At the r²SCAN+U level, LaZn3Ti4O12 (Im-3) shows an interband ε2 (3 eV) of 0.36 and an interband ε2 (5 eV) of 6.2.